tetragonal CoGa$_{3}$ in P4$_{2}$/mnm, no. 136 by SevenNet-l3i5 (machine-learned potential) → unit-cell volume (Z = 4) 256.0 Å³, volume per atom 16.00 Å³
tetragonal Nb$_{3}$B$_{2}$ in P4/mbm, no. 127 by DFT-PBE → cell volume V (Z = 2) 127.2 Å³
SbSeBr in Pnma by MACE-MPA-0+D3(BJ) (machine-learned potential) → volume of the conventional unit cell 356.9 Å³, number of formula units Z 4
monoclinic Y$_{3}$Te$_{2}$Se$_{2}$ in C2/m, no. 12 by PET-OMat-S (machine-learned potential) → unit-cell volume (Z = 2) 416.7 Å³
monoclinic Fe$_{5}$Ti$_{3}$O$_{14}$ in Cm, no. 8 by r²SCAN+U → volume of the unit cell (Z = 2) 499.8 Å³, volume per atom 11.36 Å³
orthorhombic AlPSe$_{2}$S$_{2}$ in P222, no. 16 by DFT (r2SCAN) → conventional cell volume (12 atoms) 355.6 Å³, volume per atom 29.63 Å³
Mg$_{2}$Lu Laves phase by DFT-PBEsol → unit-cell volume (Z = 4) 290.5 Å³, volume per atom 24.21 Å³
BaSO4 in Pnma by hybrid DFT (HSE06) → unit cell volume 353.3 Å³, number of atoms in the cell 24